r2SCAN run on FrLa2F7 [Cmmm] finished: energy above the convex hull = 51 meV/atom, volumetric mass density = 4.91 g/cm^3, ΔEf with SOC = -4.118 eV/atom